First-principles data

Q: What does r²SCAN give for RhF4 (Fdd2)?
A: The density is 4.73 g/cm³, the ΔE vs. competing phases is -2 meV per atom and the E_coh is 3.44 eV atom⁻¹.

Task: estimate the r²SCAN result for hexagonal Rh4Sc6Sn (P-6m2).
Answer: density 6.35 g/cm³, ΔE vs. competing phases 319 meV per atom, E_coh 5.12 eV atom⁻¹ and density of states at the Fermi energy 0.60 per eV per atom